Simulation summary

formula, space group, theory, result
BiNi2Se3, "P-3m1, no. 164", DFT-r2SCAN, volume of the unit cell (12 atoms) 241.1 Å³
YScAl2N4, "R-3m, no. 166", DFT-PBEsol, volume of the conventional unit cell (hexagonal axes) 252.1 Å³; number of formula units Z 3
L12 PdCu3, -, RPBE, cell volume 53.20 Å³; number of formula units Z 1
ZnAt2, "I-42d, no. 122", HISS, unit cell volume 502.7 Å³; number of atoms in the cell 12
Rb2LiSc(BO3)2, P-3m1, DFT-HSE06, cell volume (Z = 1) 148.9 Å³
Re2S3Se, Pm, r2SCAN+D3(BJ), conventional cell volume 110.4 Å³; number of atoms in the cell 6; volume per atom 18.41 Å³
Sn5Ge4Si, "R3m, no. 160", DFT-PBEsol, cell volume V (hexagonal axes) 853.2 Å³; number of formula units Z 3
Cr2Te3, P-31c, CHGNet 0.3.0 (machine-learned potential), cell volume V (Z = 4) 515.7 Å³; volume per atom 25.79 Å³
Ra2BiAmO6, C2/m, DFT-r2SCAN, cell volume V (Z = 2) 346.2 Å³; volume per atom 17.31 Å³
Y4C2SSe, "P-6m2, no. 187", PET-OMAD-S (machine-learned potential), unit cell volume 152.8 Å³; number of atoms in the cell 8
spinel MnFe2O4, "Fd-3m, no. 227", r2SCAN+U, unit cell volume (56 atoms) 621.0 Å³; volume per atom 11.09 Å³
Cu2AuIn, "F-43m, no. 216", r2SCAN+D3(BJ), cell volume V 245.5 Å³; number of atoms in the cell 16; volume per atom 15.34 Å³
BaF2, "P4/nmm, no. 129", DFT-HSE06, unit cell volume 110.4 Å³; number of formula units Z 2
Ca4Rh5Pt3, "R-3m, no. 166", DFT-PBE, "unit cell volume (hexagonal axes, Z = 3) 662.4 Å³; volume per atom 18.40 Å³"
BeZn3TeS3, "Ima2, no. 46", DFT-r2SCAN, unit cell volume 649.0 Å³; number of atoms in the cell 32
ThSi2-type BaGe2, -, B3LYP, conventional cell volume 361.2 Å³; number of formula units Z 4; volume per atom 30.10 Å³
La2SSeH2, "P-3m1, no. 164", DFT-HSE06, unit cell volume (Z = 1) 112.4 Å³; volume per atom 18.74 Å³
NaNbN2, "P3121, no. 152", DFT-r2SCAN, unit cell volume (12 atoms) 188.0 Å³
Ta2MoN3, R32, HSE12s, "volume of the conventional unit cell (hexagonal axes, Z = 3) 186.2 Å³"
LaRhNiGa2, "I-4m2, no. 119", DFT-HSE06, conventional cell volume 182.4 Å³; number of formula units Z 2
Fe2Mo3O8, "P63mc, no. 186", r2SCAN+U, unit-cell volume 293.0 Å³; number of atoms in the cell 26
Na6ZnGe2, "C2/m, no. 12", DFT-r2SCAN, volume of the unit cell (Z = 2) 443.1 Å³
W3ZrS6Te2, "Imm2, no. 44", rVV10, volume of the conventional unit cell 519.9 Å³; number of formula units Z 2
CsCl-type LaIn, -, PET-OMAD-S (machine-learned potential), unit-cell volume (Z = 1) 58.56 Å³
CeNiCd, "P-62m, no. 189", MACE-MPA-0 (machine-learned potential), cell volume (Z = 3) 189.2 Å³
TiOsB, "P-62m, no. 189", DFT-r2SCAN, unit-cell volume (9 atoms) 104.7 Å³; volume per atom 11.63 Å³
scheelite-type SrZnF4, -, DFT-r2SCAN, volume of the conventional unit cell (Z = 4) 344.9 Å³
Hf3ZrPd4Ge4, "Pm, no. 6", r2SCAN+D3(BJ)+SOC, volume of the conventional unit cell 199.1 Å³; number of atoms in the cell 12
CoAu5InSn, "Pm, no. 6", PET-OMat-S (machine-learned potential), unit cell volume 147.2 Å³; number of formula units Z 1
TiIrCu, "Cmcm, no. 63", DFT-PBEsol, volume of the conventional unit cell 164.8 Å³; number of atoms in the cell 12
Cd3HgTe4, P-43m, PET-OMAD-S (machine-learned potential), unit cell volume (8 atoms) 274.8 Å³
YbHg2, P6/mmm, DFT-r2SCAN, cell volume 73.20 Å³; number of formula units Z 1; volume per atom 24.40 Å³